Computed values

P63mc CdBr2(0001) [4H polytype] on F-43m InP(111)B
functional: r²SCAN+rVV10
ideal work of separation: 0.24 J/m2
shortest interatomic distance across the interface: 3.29 Å
interface dipole Δ: -0.36 eV